Simulation summary

r2SCAN with HSE06 band edges gives a V_Mo center in strontium magnesium molybdenum oxide (Sr2MgMoO6) [I4/m, #87] (at the allowed chemical potentials that minimize its formation energy) (remark: further charges may be stable) a formation energy with Fermi level at valence band top (charge +4) of 1.53 eV, a formation energy with Fermi level at valence band top (charge +3) of 1.98 eV, a formation energy with Fermi level at valence band top (charge +2) of 3.34 eV, a formation energy with Fermi level at valence band top (charge +1) of 5.37 eV, a formation energy with Fermi level at valence band top (charge 0) of 7.52 eV and a formation energy with Fermi level at valence band top (charge -1) of 9.39 eV.

strained cells' levels (r2SCAN, without spin-orbit coupling) predicts that Sn2SiSe6 [C2/c, #15] has a holes' deformation potential of 1.4 eV.

DFT-r2SCAN gives WV4 intermetallic [I4/m, #87] (biaxial ε∥ = +2%, (001) plane) a strain normal to the (001) plane of -1.917 %.

DFT-r2SCAN gives an Al_Mg center in CaMgCu intermetallic [Pbcm, #57] (1/8 substitution) a lattice constant a of 5.775 Å, a lattice constant b of 7.877 Å, a lattice constant c of 5.963 Å, a mean distance from the doped site to its 6 nearest neighbours of 2.687 Å and a change in volume per atom of -1.583 %.

r2SCAN+rVV10 predicts that monoclinic MoO2 (010)/hexagonal Sm (0001) has a work of separation of 3.35 J/m², a shortest distance across of 2.24 Å and a contact potential of 2.77 eV.

DFT-r2SCAN predicts that magnesium nickel silicide (Mg2Ni3Si) [P63/mmc, #194] has a formation energy of -0.43 eV per atom.

r2SCAN+U gives lithium titanium vanadium oxide (Li2TiV3O8) [R-3m, #166] a colour CIELAB (L*) of 41, a colour CIELAB (a*) of -5, a colour CIELAB (b*) of -2 and a colour CIELAB (C*) of 6.

PBEsol+SOC gives WPd4 intermetallic [I4/m, #87] a theoretical band gap of 0.00 eV.

DFT-PBEsol gives vanadium arsenide (VAs2) [P6422, #181] a lowest optical phonon at the zone centre (negative if imaginary) of 54.73 cm⁻¹.

r2SCAN+rVV10 predicts that cubic FeCo (110)/cubic BAs (110) (remark: this method failed a lab check: work of separation) has a work of separation of 2.86 J/m².

r2SCAN+rVV10 shifted to the HSE06 gap predicts that Fr2LiGdBr6 [Fm-3m] has an onset of direct absorption at 10 per μm of 6.32 eV, a direct absorption at 589 nm of 0.00 per μm and an efficiency of an ideal solar cell 0.5 μm thick by direct absorption of 0.0 %.

In experiments on SnAu (P63/mmc), the band gap is 0 eV (B8_1, a metal, no gap). DFT-HSE06 predicts that yuanjiangite (SnAu) has a theoretical band gap of 0.00 eV.